DFT results

Crystal, Symmetry, Theory, Energy per atom referenced to the Pa-3 structure [meV/atom]
rutile germanium(IV) oxide, P42/mnm, RPA@r²SCAN, -237.2